Simulation summary

Calculations on double perovskite barium nickel tungstate with Boltzmann equation in the hybrid HSE06 yield a κC/(κP + κC) at room temperature (phonon BTE, HSE06) of 5.08 % and an average phonon broadening relative to mode frequency at room temperature from the BTE with the HSE06 hybrid functional of 1.48 %.
Calculations on calcium ferrite-type CaAl2O4 (Pnma) with Boltzmann equation in the hybrid HSE06 yield a κC/(κP + κC) at room temperature (phonon BTE, HSE06) of 5.86 %, a lattice thermal conductivity anisotropy ratio κ_max/κ_min at room temperature (BTE, HSE06) of 2.32, a phonon thermal conductivity κph at room temperature in the direction of poorest heat conduction, calculated with HSE06 of 9.26 W/(m·K), an average phonon broadening relative to mode frequency at room temperature from the BTE with the HSE06 hybrid functional of 1.06 % and an average κL at room temperature (HSE06, BTE) of 13.60 W/(m·K).